crystal  space group  case  theory  remark  ΔEf [eV]
rhombohedral TaBi6O12 (tantalum bismuth oxide)  R-3, no. 148  neutral He in an interstitial position, 38-atom cell, μi = μi(pure element)  PET-OMat-S (machine-learned potential)  doubtful: the cells may differ in a second way, such as a distortion that only some of them made, so their differences needn't come from the stated change  0.5
tetragonal intermetallic Fe2ZnGa  P4/mmm, no. 123  neutral Fe-site vacancy, 32-atom cell, μi = μi(pure element)  r²SCAN  -  0.9
orthorhombic KTaP2O6(P2O7)  P212121, no. 19  neutral P-site vacancy, under P-rich growth conditions, 4a site at x = 0.08, y = 0.39, z = 0.57  r²SCAN  -  10.9
orthorhombic Ba2CaPd3O6 (barium calcium palladium oxide)  Fmmm, no. 69  neutral Ba-site vacancy, Wyckoff site 8f, x = 0.25, y = 0.25, z = 0.25, Ba-rich chemical potential  r²SCAN  -  7.2